We ran DFT (r2SCAN) on ordered In₀.₂₅Ga₀.₇₅As₀.₂₅Sb₀.₇₅ (Cm) and found that its unit cell volume (16 atoms) is 374.6 Å³. We ran PET-MAD-S 1.6 (machine-learned potential) on Cd4SSe2Te (Cm) and found that its unit cell volume is 470.2 Å³, its number of formula units Z is 2 and its volume per atom is 29.39 Å³. We ran optB88-vdW on hexagonal Na₃Sb and found that its cell volume is 235.1 Å³, its number of atoms in the cell is 8 and its volume per atom is 29.39 Å³. When L12 Pd₃Pt (Pm3̄m) is calculated with DFT (PBE), the cell volume V is 61.29 Å³ and the number of atoms in the cell is 4. We ran r2SCAN+rVV10 on Th2TlC2Te2 (C2/m) and found that its cell volume (Z = 2) is 363.9 Å³. When CrZn₅ (Cmmm) is calculated with DFT (r2SCAN), the unit cell volume is 170.3 Å³ and the number of atoms in the cell is 12. We ran DFT-LDA on portlandite Ca(OH)₂ and found that its volume of the conventional unit cell is 48.95 Å³, its number of formula units Z is 1 and its volume per atom is 9.790 Å³. When BaSrAl4S4Se4 (C222) is calculated with PBEsol+D3(BJ), the unit cell volume (28 atoms) is 689.9 Å³. We ran DFT (PBE) on SbNbSe4 (Cmmm) and found that its unit-cell volume (Z = 2) is 329.5 Å³. We ran DFT (PBEsol) on NaCuSe (Cmcm) and found that its cell volume V is 255.5 Å³ and its number of formula units Z is 4. When CsCl-type RuAl is calculated with DFT (PBEsol), the cell volume V (2 atoms) is 26.37 Å³. We ran r2SCAN+U+rVV10 on Fe₃VO₆ (Cm) and found that its unit cell volume (Z = 2) is 219.6 Å³. When HfWC2 (Imma) is calculated with PET-OMAD-S (machine-learned potential), the cell volume (32 atoms) is 355.2 Å³ and the volume per atom is 11.10 Å³. When tetragonal zircon BiVO4 (I41/amd) is calculated with PET-OMAD-S+D3(BJ) (machine-learned potential), the unit cell volume is 335.1 Å³, the number of atoms in the cell is 24 and the volume per atom is 13.96 Å³. We ran DFT (r2SCAN) on Li2CaMgN2 (I-42d) and found that its cell volume V is 289.2 Å³ and its number of atoms in the cell is 24. When K₃Sr₂NbO₆ (Fddd) is calculated with DFT (r2SCAN), the unit cell volume (96 atoms) is 1539 Å³.